Simulation summary

yttrium hafnate pyrochlore by DFT (r2SCAN) → Fröhlich coupling α of the electrons 2.56, binding of the electrons' large polaron 177.0 meV, mass of the electrons' large polaron 1.160 mₑ, electronic permittivity behind the polarons 4.20, static permittivity behind the polarons 35.9, mean energy of the longitudinal polar phonons 67 meV